DFT results

* Al2 Mn1 Pt3 (Imma, orthorhombic): DFT (r2SCAN) Mn 3d PDOS at E_F (states/eV/Mn atom) 0.26, Pt 5d PDOS at E_F (states/eV/Pt atom) 0.24, Al 3p PDOS at E_F (states/eV/Al atom) 0.25
* Ca1 Pd9 Sc2 (P4/mmm, tetragonal): DFT (r2SCAN) Ca 3d PDOS at E_F (states/eV/Ca atom) 0.31, Sc 3d PDOS at E_F (states/eV/Sc atom) 0.41, Pd 4d PDOS at E_F (states/eV/Pd atom) 0.57
* SrIrGa5 (P4/mmm): DFT (r2SCAN) Sr 4d PDOS at E_F (states/eV/Sr atom) 0.30, Ir 5d PDOS at E_F (states/eV/Ir atom) 0.29, Ga 4s PDOS at E_F (states/eV/Ga atom) 0.037, Ga 4p PDOS at E_F (states/eV/Ga atom) 0.23
* Ba3 Mn1 Pu1 S6 (R-3c, rhombohedral): r2SCAN+rVV10 Ba 5d PDOS at E_F (states/eV/Ba atom) 0.027, Mn 3d PDOS at E_F (states/eV/Mn atom) 0.18, Pu 6d PDOS at E_F (states/eV/Pu atom) 0.009, Pu 5f PDOS at E_F (states/eV/Pu atom) 3.35, S 3p PDOS at E_F (states/eV/S atom) 0.096
* Cu2 Pt1 Sc2 (Immm, orthorhombic): DFT (r2SCAN) Sc 3d PDOS at E_F (states/eV/Sc atom) 0.73, Pt 5d PDOS at E_F (states/eV/Pt atom) 0.13, Cu 3d PDOS at E_F (states/eV/Cu atom) 0.065
* SrNb7O9 (P4/mmm): DFT (r2SCAN) Sr 4d PDOS at E_F (states/eV/Sr atom) 0.030, Nb 4d PDOS at E_F (states/eV/Nb atom) 0.46, O 2p PDOS at E_F (states/eV/O atom) 0.037
* Ba8 Ga1 N2 (C2/m, monoclinic): r2SCAN+rVV10 Ba 5d PDOS at E_F (states/eV/Ba atom) 0.28, Ga 4s PDOS at E_F (states/eV/Ga atom) 0.006, Ga 4p PDOS at E_F (states/eV/Ga atom) 0.64, N 2p PDOS at E_F (states/eV/N atom) 0.061
* Ag5 Bi1 Pd6 (Cmmm, orthorhombic): DFT (r2SCAN) Pd 4d PDOS at E_F (states/eV/Pd atom) 0.25, Ag 4d PDOS at E_F (states/eV/Ag atom) 0.063, Bi 6s PDOS at E_F (states/eV/Bi atom) 0.10, Bi 6p PDOS at E_F (states/eV/Bi atom) 0.55
* TaPdP2 (Pnma): DFT (r2SCAN) Ta 5d PDOS at E_F (states/eV/Ta atom) 0.45, Pd 4d PDOS at E_F (states/eV/Pd atom) 0.16, P 3p PDOS at E_F (states/eV/P atom) 0.16
* La3Pt3Zn (Cmcm): DFT (r2SCAN) La 5d PDOS at E_F (states/eV/La atom) 0.88, La 4f PDOS at E_F (states/eV/La atom) 0.10, Pt 5d PDOS at E_F (states/eV/Pt atom) 0.17, Zn 3d PDOS at E_F (states/eV/Zn atom) 0.009
* Hf4C2Se (R-3m): DFT (r2SCAN) Hf 5d PDOS at E_F (states/eV/Hf atom) 0.39, C 2p PDOS at E_F (states/eV/C atom) 0.075, Se 4p PDOS at E_F (states/eV/Se atom) 0.039
* Ca2 Ga2 La1 Ni4 (C2/m, monoclinic): DFT (r2SCAN) Ca 3d PDOS at E_F (states/eV/Ca atom) 0.27, La 5d PDOS at E_F (states/eV/La atom) 0.63, La 4f PDOS at E_F (states/eV/La atom) 0.083, Ni 3d PDOS at E_F (states/eV/Ni atom) 0.50, Ga 4s PDOS at E_F (states/eV/Ga atom) 0.037, Ga 4p PDOS at E_F (states/eV/Ga atom) 0.63
* Au3 Ir3 La8 N1 (R-3m, rhombohedral): DFT (r2SCAN) La 5d PDOS at E_F (states/eV/La atom) 0.57, La 4f PDOS at E_F (states/eV/La atom) 0.071, Ir 5d PDOS at E_F (states/eV/Ir atom) 0.094, Au 5d PDOS at E_F (states/eV/Au atom) 0.033, N 2p PDOS at E_F (states/eV/N atom) 0.14
* Ir1 O4 Pd1 (I4_1md, tetragonal): DFT (r2SCAN) Pd 4d PDOS at E_F (states/eV/Pd atom) 0.80, Ir 5d PDOS at E_F (states/eV/Ir atom) 0.82, O 2p PDOS at E_F (states/eV/O atom) 0.28
* Cu2 Na2 S3 (C2/m, monoclinic): DFT (r2SCAN) Cu 3d PDOS at E_F (states/eV/Cu atom) 0.81, S 3p PDOS at E_F (states/eV/S atom) 0.77
* As4 Pt3 Sc1 Sr2 (P-4m2, tetragonal): DFT (r2SCAN) Sr 4d PDOS at E_F (states/eV/Sr atom) 0.13, Sc 3d PDOS at E_F (states/eV/Sc atom) 0.47, Pt 5d PDOS at E_F (states/eV/Pt atom) 0.28, As 4s PDOS at E_F (states/eV/As atom) 0.026, As 4p PDOS at E_F (states/eV/As atom) 0.25